Computed values

MgNb2B6 (P6/mmm) was studied in TPSS, where its conventional cell volume equals 83.15 Å³ and its number of formula units Z equals 1.
Within r2SCAN, rhombohedral GeSb<sub>2</sub>Se<sub>2</sub>Te<sub>2</sub> (R-3m, #166) is found to have a unit cell volume (hexagonal axes) of 573.0 Å³ and a number of atoms in the cell of 21.
Within WC, orthorhombic ordered W<sub>0.5</sub>Mo<sub>0.5</sub>Ge<sub>0.5</sub>Si<sub>1.5</sub> (Amm2, #38) is found to have a volume of the unit cell of 165.7 Å³ and a number of atoms in the cell of 12.
Within r2SCAN, hexagonal NaLaSn (P6<sub>3</sub>/mmc, #194) is found to have a unit cell volume (6 atoms) of 183.8 Å³.